* MgTiRhTl (F-43m): DFT (r2SCAN) minimum optical phonon frequency ω_min at the Γ point (imaginary modes negative) 142.4 cm-1, Tr(κ_L)/3 at room temperature 1.782 W/(m·K), average lattice thermal conductivity of the isotopically pure crystal at room temperature 1.786 W/(m·K)
* MoCu (P4/mmm): DFT (r2SCAN) average volume per atom 13.6 Å^3/atom